Calculated properties

CdI2-type SnSe2; PBE+D3; cell volume 80.72 Å³; number of atoms in the cell 3
CuAl8 (I4/mmm); BEEF-vdW; cell volume V 283.8 Å³; number of formula units Z 2; volume per atom 15.77 Å³
Ba3WO6 (Fm-3m); DFT-r2SCAN; conventional cell volume 693.6 Å³; number of atoms in the cell 40
K2TaSbO6 (Fm-3m); DFT-PBE; unit cell volume 526.1 Å³; number of formula units Z 4
LaNbGe (I4/mmm); DFT-r2SCAN; volume of the unit cell (Z = 4) 284.5 Å³
Cs2SbBr6Cl (Fm-3m); HSEsol; cell volume (Z = 4) 1432 Å³; volume per atom 35.80 Å³
wurtzite CuCl; DFT-PBE; volume of the conventional unit cell 79.86 Å³; number of atoms in the cell 4
Ru2GaP (P2_1); DFT-r2SCAN; unit cell volume (8 atoms) 109.8 Å³; volume per atom 13.73 Å³
Hg2SnGeP4 (I-4); r²SCANh; unit cell volume 378.9 Å³; number of formula units Z 2
AlSiSb (P3m1); DFT-PBEsol; unit cell volume (6 atoms) 156.0 Å³
Ti4CoNiAl5 (Pm); DFT-r2SCAN; unit-cell volume 168.2 Å³; number of formula units Z 1; volume per atom 15.29 Å³
Y3RhPd2InSn2 (Amm2); DFT-r2SCAN; unit cell volume 386.1 Å³; number of formula units Z 2; volume per atom 21.45 Å³
GaMo4Se8 (Imm2); DFT-PBE; volume of the conventional unit cell 544.7 Å³; number of atoms in the cell 26; volume per atom 20.95 Å³
TiSiO4 (F-43m); DFT-PBE; unit cell volume 506.8 Å³; number of formula units Z 4
SrMo2O7 (Pccm); DFT-r2SCAN; cell volume (20 atoms) 382.2 Å³
HfTi3Si2 (Fmm2); DFT-PBEsol; conventional cell volume 383.3 Å³; number of formula units Z 4
ordered InP0.2As0.4Sb0.4 (R3m); MACE-MPA-0 (machine-learned potential); cell volume V (hexagonal axes, 30 atoms) 945.0 Å³
PtPd6Cu (Fm-3m); optB86b-vdW; unit cell volume 466.8 Å³; number of atoms in the cell 32
Hf4NiGa (P4/mcc); DFT-PBEsol; unit cell volume (Z = 2) 219.1 Å³
Ca4ReN4 (P-1); DFT-r2SCAN; conventional cell volume (Z = 2) 275.4 Å³
Ag4SiCO6 (Pm); SCAN; cell volume V 149.1 Å³; number of atoms in the cell 12; volume per atom 12.43 Å³
ilmenite-type MgSiO3; r²SCAN+D3(BJ); volume of the conventional unit cell (hexagonal axes, 30 atoms) 259.6 Å³
YAgCu (I4mm); HSE12s; unit-cell volume (6 atoms) 120.3 Å³; volume per atom 20.05 Å³
SrGeNb2O8 (C2/m); N12; unit cell volume (Z = 2) 360.8 Å³; volume per atom 15.03 Å³
CaCuF5 (C2/c); DFT-r2SCAN; cell volume 385.3 Å³; number of formula units Z 4
Nb8C7 (Fm-3m); DFT-r2SCAN; unit cell volume 712.2 Å³; number of atoms in the cell 60
HfRhPtAl (I-4m2); DFT-r2SCAN; volume of the unit cell 125.9 Å³; number of formula units Z 2
γ-CuI (F-43m); GFN1-xTB (tight binding); volume of the unit cell 237.4 Å³; number of atoms in the cell 8
BaMnPF (P4/nmm); DFT-PBEsol; unit-cell volume 145.6 Å³; number of formula units Z 2
Mn3Ir (Pm-3n); DFT-r2SCAN (remark: not the ground state); unit cell volume 120.0 Å³; number of formula units Z 2
Ce3FeInS7 (P6_3); DFT-r2SCAN; cell volume (24 atoms) 554.6 Å³
CaNbO3 (I4/mcm); MACE-MPA-0 (machine-learned potential); unit cell volume (Z = 4) 255.3 Å³; volume per atom 12.77 Å³